Ca2BiScO6 [P21/c]
functional: QSGW with the vertex
QP energy gap at the vertex-corrected QSGW level: 5.31 eV
vertex-corrected QSGW direct band gap: 5.48 eV